Calculated properties

Q: What does PBEsol give for La₄B₂N₅ (C2/m)?
A: The volume is 15 Å³/atom.

Q: What does HSE06 + SOC give for CaGa₂As₂ (R3̄m)?
A: The undoped Seebeck coefficient (a, 300 K) is -230 μV/K, the undoped Seebeck coefficient (a, 600 K) is -189 μV/K, the undoped Seebeck coefficient (a, 900 K) is -185 μV/K, the undoped Seebeck coefficient (c, 300 K) is 415 μV/K, the undoped Seebeck coefficient (c, 600 K) is 215 μV/K and the undoped Seebeck coefficient (c, 900 K) is 167 μV/K.

Task: estimate the r2SCAN result for a neutral vacancy on the Br sublattice in HgCd₃As₂Br₂ (Pmma).
Answer: change of the net moment by a vacancy 0.00 μB

Q: What does r2SCAN give for BaPt₃O₆ (Cmmm)?
A: The formation energy is -1.1 eV/atom.

Task: estimate the r2SCAN+rVV10 result for Zn₃I₂Cl₄ (P4̄m2).
Answer: energy above hull 36 meV/atom, cohesive energy 2.60 eV/atom, density 3.98 g/cm³ and formation energy with spin-orbit coupling -1.132 eV/atom

Task: estimate the HSE06 result for Gd2BiAuO6 (P-1).
Answer: theoretical band gap 1.7 eV

Q: What does r2SCAN give for UAuSi (P6̄m2)?
A: The mean Bader charge (U) is 1.66 e, the mean Bader charge (Au) is -1.45 e and the mean Bader charge (Si) is -0.20 e.

Q: What does HSE06 give for Hf₄MoIr₃ (I4/mmm)?
A: The density of states within about 0.2 eV of the Fermi level is 0.287 states/eV per atom.